Computed values

In2N6Sc3Y (P2/m) by r2SCAN => wavenumber of the lowest-lying optical phonon at the Brillouin zone centre (negative if imaginary) 118.2 cm⁻¹, directionally averaged linear coefficient of thermal expansion (CTE) at 300 K 9.222 ppm/K, Grüneisen constant γ at 300 K 1.991, heat capacity at 300 K under constant pressure 244.4 J/(mol K), entropy at 298.15 K 241.3 J/(mol K)
RhCu2Al3 (P-3m1) by r2SCAN => E_above_hull 22 meV atom⁻¹, atomization energy per atom 4.56 eV/atom, total DOS at the Fermi energy 0.21 per eV per atom, unenhanced Sommerfeld coefficient γ 3.00 mJ/(mol K²), mass per unit volume 6.60 g/cc
S2TeZr (P2_1/m) by r2SCAN+rVV10 => isochoric molar heat capacity at 50 K 24.4 J/(mol K), isochoric molar heat capacity at 100 K 55.2 J/(mol K), isochoric molar heat capacity at 200 K 83.2 J/(mol K), isochoric molar heat capacity at 298 K 91.6 J/(mol K), isochoric molar heat capacity at 600 K 97.6 J/(mol K), isochoric molar heat capacity at 1000 K 98.8 J/(mol K)
Al3Fe4Si (P4/mmm), (110) face, 6.0 Å slab by PBEsol+DMFT => γ 75.824 mJ/(mol K²)
InY5Zn2 (I4/mcm) by r2SCAN => E_above_hull 13 meV atom⁻¹, atomization energy per atom 3.62 eV/atom, total DOS at the Fermi energy 0.91 per eV per atom, unenhanced Sommerfeld coefficient γ 17.12 mJ/(mol K²), mass per unit volume 5.37 g/cc
Co4FeIr (P4/mmm) by r2SCAN => E_above_hull 23 meV atom⁻¹, atomization energy per atom 5.17 eV/atom, total DOS at the Fermi energy 0.66 per eV per atom, unenhanced Sommerfeld coefficient γ 9.36 mJ/(mol K²), mass per unit volume 11.32 g/cc, E_form (SOC) -0.054 eV/atom
MgPtZn (P-62m) by r2SCAN => E_above_hull 25 meV atom⁻¹, atomization energy per atom 3.61 eV/atom, total DOS at the Fermi energy 0.29 per eV per atom, unenhanced Sommerfeld coefficient γ 2.07 mJ/(mol K²), mass per unit volume 9.50 g/cc, E_form (SOC) -0.627 eV/atom
Ca2CeSe6Tl3 (C2/m) by r2SCAN+rVV10 => E_above_hull 62 meV atom⁻¹, atomization energy per atom 4.04 eV/atom, total DOS at the Fermi energy 0.53 per eV per atom, unenhanced Sommerfeld coefficient γ 14.9 mJ/(mol K²), mass per unit volume 6.34 g/cc, E_form (SOC) -1.343 eV/atom
NiRhScSn (F-43m) by r2SCAN => E_above_hull 52 meV atom⁻¹, atomization energy per atom 5.04 eV/atom, total DOS at the Fermi energy 0.49 per eV per atom, unenhanced Sommerfeld coefficient γ 4.64 mJ/(mol K²), mass per unit volume 8.53 g/cc, E_form (SOC) -0.691 eV/atom
ordered Sr0.5Ca1.5PdNiAs4 (Cm) by PBEsol+DMFT => γ 7.160 mJ/(mol K²)
AuCo2Sn4 (R-3m), pressure: 10 GPa by PBEsol+DMFT => γ 9.037 mJ/(mol K²)
TiCu2Pd (P4/mmm) by PBEsol+DMFT => γ 29.324 mJ/(mol K²)